Simulation summary

With MS0, we obtain for BaZnOTe (P63mc, No. 186) a directionally averaged hole effective mass (harmonic mean) of 0.341 m0.

With r2SCAN+SOC, we obtain for holes in Cu2ZnSnTeSe3 (Cm) (remark: The undoped crystal's own electrons and holes change the coefficient by 10 μV/K or more up to 10¹⁹ per cm³ at 300 K, up to 10²⁰ at 600 K and up to 10²⁰ at 900 K, and the second set's often at heavier doping and lower temperature too. Those values, of which some even have their sign reversed, hang on the overlap, and on giving electrons and holes the same relaxation time. r2SCAN can close a real gap. HSE06 gives these bands a gap of 0.48 eV) a Seebeck coefficient at 300 K and a carrier concentration of 1e+18 cm⁻³ of -21 μV K⁻¹, a Seebeck coefficient at 300 K and a carrier concentration of 1e+19 cm⁻³ of 76 μV K⁻¹, a Seebeck coefficient at 300 K and a carrier concentration of 1e+20 cm⁻³ of 107 μV K⁻¹ and a Seebeck coefficient at 300 K and a carrier concentration of 1e+21 cm⁻³ of 55 μV K⁻¹.

Calculations on BaAuZn11 (C2/m) with r2SCAN yield a mean Bader basin volume V_Bader of Ba of 24.8 Å^3, a mean Bader basin volume V_Bader of Au of 22.4 Å^3 and a mean Bader basin volume V_Bader of Zn of 15.8 Å^3.

Calculations on Ag2HgF8 (P4/mcc, No. 124) with r2SCAN shifted to the HSE06 gap yield a refractive index for 589 nm light polarised normal to the c axis of 1.84 and a c-axis refractive index at 589 nm of 2.06.

Calculations on Pu2Br3F2 (C2/m, No. 12) with r2SCAN+U yield an EFG tensor eigenvalue Vzz for F of -3.02 ×10²¹ V/m² and an electric field gradient asymmetry η at the fluorine nucleus of 0.27.

With r2SCAN, we obtain for Ti7TaC8 (Fm-3m, No. 225) an average on-site harmonic force constant for titanium of 274 N/m, an average on-site harmonic force constant for tantalum of 347 N/m and an average on-site harmonic force constant for carbon of 257 N/m.

With HSE06+SOC, we obtain for free holes in PbSbF7 (P-1, No. 2) a Seebeck coefficient at 300 K and a carrier concentration of 1e+18 cm⁻³ of 668 μV K⁻¹, a Seebeck coefficient at 300 K and a carrier concentration of 1e+19 cm⁻³ of 470 μV K⁻¹, a Seebeck coefficient at 300 K and a carrier concentration of 1e+20 cm⁻³ of 277 μV K⁻¹ and a Seebeck coefficient at 300 K and a carrier concentration of 1e+21 cm⁻³ of 108 μV K⁻¹.

Calculations on the (001) surface of CdGa4As4S (Cm) with r2SCAN yield an E_surf of 0.76 J/m².

Calculations on Hf2WGa2 (P4/mbm, No. 127) with r2SCAN yield a C11 of 279 GPa, a C12 of 141 GPa, a C13 of 103 GPa, a C33 of 247 GPa, a C44 of 130 GPa and a C66 of 109 GPa.

With r2SCAN+rVV10 with HSE06 band edges, we obtain for the N(Se) defect in AgCd2GaSe4 (I-42m, No. 121) (remark: further charges may be stable) a (0/−) level relative to the valence band maximum of 0.34 eV and a (0/−) level's depth below the conduction band minimum of 1.10 eV.

Calculations on TiNbSnC (P-3m1, No. 164) with r2SCAN yield a color coordinate L* of 73, a CIE 1976 a* coordinate of 1, a colour coordinate b* of 0.00 and a C* of 1.

With r2SCAN+U, we obtain for Li6V2OF11 (P1) a volume per atom of 9.8 Å3/atom.